Calculated properties

compound, space group, theory, HSE06 minimum same-k energy spacing from the lowest conduction band to the next near the conduction band minimum (up to 5 eV) [eV]
SbF3, "Ama2, #40", HSE, 0.23